DFT results

Sc-Au-Zn-Al compound ScAuZnAl [No. 216] by PBEsol (remark: doubtful: two programs disagree under PBEsol) -> electron-phonon mass enhancement parameter λ 0.506
fluorite-type LaH2 [No. 225], (110) in-plane biaxial strain of +2% by r2SCAN -> electron-phonon mass enhancement parameter λ 0.274, electron MFP at 300 K 7.545 nm
Cu-Pt compound Cu4Pt [No. 12] by r2SCAN -> electron-phonon mass enhancement parameter λ 0.117, electron MFP at 300 K 32.30 nm